Simulation summary

1. SrTl on amorphous HfO2: r2SCAN with HSE06 band edges (remark: a learned potential made the glass; doubtful) E_F − E_v at the interface 4.545 eV
2. Pt1 Si1 Tb1 (Pnma): r²SCAN Fermi-level DOS projected onto Tb 5d orbitals (per eV per Tb atom) 0.49, Fermi-level DOS projected onto Pt 5d orbitals (per eV per Pt atom) 0.25, Fermi-level DOS projected onto Si 3p orbitals (per eV per Si atom) 0.38
3. piemontite (Ca₂MnAl₂Si₃O₁₂(OH)): r2SCAN+U H quadrupolar coupling constant C_Q (absolute value) 0.261 MHz, maximum hydrogen nuclear quadrupole resonance (NQR) frequency 0.198 MHz
4. ordered In₀.₅Al₀.₅S (C2/m): r2SCAN+rVV10 phonon free energy F_ph(50 K) 42 meV per atom, phonon free energy F_ph(100 K) 38 meV per atom, phonon free energy F_ph(200 K) 20 meV per atom, phonon free energy F_ph(298 K) -8 meV per atom, phonon free energy F_ph(600 K) -133 meV per atom, phonon free energy F_ph(1000 K) -356 meV per atom
5. monolayer HfSe2 on Co(0001): r2SCAN+rVV10 W_ad (unrelaxed) 1.04 J/m², sheet-to-surface distance 2.32 angstrom, contact work function 5.11 eV, vacuum level (VL) shift due to the added sheet -0.307 eV
6. ordered AlP₀.₇₅Sb₀.₂₅ (Amm2), -2.4% uniaxial deformation along [100]: B3PW91 computed band gap 1.12 eV
7. Cu5 Nb1 (F-43m), at 6 GPa: r²SCAN computed band gap 0.00 eV
8. Ba2 O7 Sn2 Sr1 (I4/mmm): r²SCAN closest Sn–O contact distance 2.03 angstrom, closest Ba–O contact distance 2.66 angstrom, closest Sr–O contact distance 2.85 angstrom